crystal; symmetry; method; remark; result
TiGe3; Cmcm; PET-MAD-S 1.6 (machine-learned potential); -; volume of the conventional unit cell (16 atoms) 267.4 Å³
Ca2Hg3Ge; R-3m; PET-OMat-S (machine-learned potential); -; "unit cell volume (hexagonal axes, 18 atoms) 454.8 Å³; volume per atom 25.27 Å³"
ReF6; R-3; r2SCAN+D3(BJ); doubtful; "unit-cell volume (hexagonal axes) 293.9 Å³; number of formula units Z 3"
C5H5FIN; P21/m; HSE06+D3; -; "unit cell volume 363.1 Å³; number of formula units Z 2"
Bi2Te3; R-3m; GFN1-xTB (tight binding); -; "volume of the unit cell (hexagonal axes) 453.4 Å³; number of formula units Z 3"
Sc3TiRh2; P4mm; r2SCAN meta-GGA; -; "unit cell volume (Z = 1) 111.0 Å³; volume per atom 18.50 Å³"
Cs2RbGe3I9; P-3m1; r2SCAN meta-GGA; -; "volume of the conventional unit cell 625.8 Å³; number of atoms in the cell 15"
B1 LaS; -; DFT (PBEsol); -; "unit cell volume 196.0 Å³; number of atoms in the cell 8; volume per atom 24.50 Å³"